DFT results

Crystal	Space group	Method	Remark	Formation energy [eV per atom]
Mg2GeS4	I-42m	DFT (r2SCAN)	-	-1.11
YMg4Ru	Cmmm, orthorhombic	DFT (r2SCAN)	-	-0.13
Ag2TiS3	Cmc21, orthorhombic	SevenNet-0 (machine-learned potential)	-	-0.62
YPtAsO6	P312	DFT (r2SCAN)	-	-1.90
BaCaSe2	R-3m, rhombohedral	r²SCAN+rVV10	-	-2.33
InGa2S2Se	Cm, monoclinic	rVV10	-	-0.59
YCuP	P-6m2, hexagonal	SevenNet-0 (machine-learned potential)	-	-0.99
Y3AlH4	P4/mmm, tetragonal	DFT (r2SCAN)	-	-0.72
Sr2CaBr6	C2/m, monoclinic	rev-vdW-DF2	-	-2.37
RbTe2Se	R3m, rhombohedral	r²SCAN+rVV10	-	-0.38
ScRu4Ge3	I4/mmm, tetragonal	DFT (r2SCAN)	-	-0.46
ZrSnSe2Te2	P-3m1	DFT (LDA)	doubtful: it includes the strain energy of another functional's geometry	-0.66